Simulation summary

According to DFT (r2SCAN), orthorhombic V12NiGa3 [Pmmm] has a plasma energy ħω_p of 1.97 eV, a Fermi velocity vF (rms) of 1.34 ×10⁵ m/s, a lowest plasma frequency ωp of 1.79 eV and a largest principal plasma frequency of 2.10 eV. At the DFT (r2SCAN) level, monoclinic Zr2TiIn [C2/m] shows a plasma energy ħω_p of 1.85 eV, a Fermi velocity vF (rms) of 1.85 ×10⁵ m/s, an interconnect figure of merit ρλ of 29.4 ×10⁻¹⁶ Ω m², a lowest plasma frequency ωp of 1.51 eV, a largest principal plasma frequency of 2.09 eV and a ρλ product along the best axis of 25.3 ×10⁻¹⁶ Ω m².